DFT results

1. Y2Pd3AgSn4 (space group P-4m2): r2SCAN meta-GGA interband contribution to ε2 at 3 eV 11, interband contribution to ε2 at 5 eV 7.1
2. Ag4P2S7 (space group C2/c), electrons as charge carriers: HSE06 with spin–orbit coupling S (900 K, doping 1e+18 cm⁻³) -657 μV K⁻¹, S (900 K, doping 1e+19 cm⁻³) -460 μV K⁻¹, S (900 K, doping 1e+20 cm⁻³) -266 μV K⁻¹, S (900 K, doping 1e+21 cm⁻³) -99 μV K⁻¹